Simulation summary

Formula	Space group	Theory	Formation energy [eV/atom]
Cr2CeKO8	P-3m1, #164	r2SCAN+U	-2.30
Sc3SI4Br3	P3m1, #156	r2SCAN+rVV10	-1.71
Hf3GeC	Cmcm	DFT (r2SCAN)	-0.87
AlPdBaSi2	I-4m2, #119	SevenNet-0 (machine-learned potential)	-0.57
Pb7S5Se2	R-3m	DFT-PBEsol	-0.55
InCo2La	Pmma, #51	DFT (r2SCAN)	-0.22
PtLiF6	R-3, #148	DFT (r2SCAN)	-1.74
Sn2MnF11	C2, #5	r2SCAN+U	-2.61